compound; symmetry; method; result
KNaO; F-43m; MACE-MPA-0 (machine-learned potential); "cell volume V 229.6 Å³; number of formula units Z 4"
Gd3Cd7; No. 65; DFT-r2SCAN; unit cell volume (20 atoms) 478.5 Å³
Y4GaAs5; No. 44; DFT-PBEsol; "cell volume 609.9 Å³; number of atoms in the cell 20"
C15 HfNi2; -; rSCAN; "unit cell volume 323.2 Å³; number of formula units Z 8; volume per atom 13.47 Å³"
KCuMnCl5; C2/c; r²SCAN+U+rVV10; "cell volume (Z = 4) 785.9 Å³; volume per atom 24.56 Å³"
Ir2NbGe2; No. 139; DFT-r2SCAN; "unit cell volume (10 atoms) 161.3 Å³; volume per atom 16.13 Å³"
Ba2CaLaTe4; No. 10; r²SCAN+rVV10; "unit cell volume (8 atoms) 299.3 Å³; volume per atom 37.41 Å³"
CsReO4; I41/a; DFT-r2SCAN; "cell volume V 513.6 Å³; number of formula units Z 4"
WCo3; Pm-3m; SevenNet-0 (machine-learned potential); "volume of the unit cell 46.73 Å³; number of atoms in the cell 4"
zinc-blende ZnS; No. 216; PBE+D3(BJ); "volume of the unit cell 155.5 Å³; number of formula units Z 4"
tiemannite (mercuric selenide); -; AM05; "unit cell volume 232.8 Å³; number of formula units Z 4; volume per atom 29.09 Å³"
Pt2TiGe; No. 44; DFT-r2SCAN; "unit-cell volume 542.7 Å³; number of formula units Z 8; volume per atom 16.96 Å³"
NaFe6Ag4; No. 70; DFT-PBE; unit cell volume (88 atoms) 1521 Å³
MgCd2Zn3O6; No. 146; DFT-HSE06; "unit cell volume (hexagonal axes, 36 atoms) 477.1 Å³; volume per atom 13.25 Å³"
In5Te4Br; No. 139; DFT-r2SCAN; "volume of the conventional unit cell 628.0 Å³; number of atoms in the cell 20"
CuNiH3; No. 221; PET-OMat-S (machine-learned potential); "unit cell volume 33.01 Å³; number of atoms in the cell 5; volume per atom 6.602 Å³"